Simulation summary

r2SCAN+D4 predicts that BiTe2 (P-3m1) has a maximum plasma frequency over all directions of 8.11 eV, a bulk resistivity times mean free path, ρ0λ of 9.8 10⁻¹⁶ Ω m², a best-axis resistivity scaling figure of merit ρ0 × λ of 8.3 10⁻¹⁶ Ω m² and a ρ0λ along the worst transport axis of 10.8 10⁻¹⁶ Ω m².